Calculated properties

Q: What does BLYP give for MgMn3Te4 (P-43m) (remark: not the ground state)?
A: The total magnetic moment per atom is 1.88 μB per atom.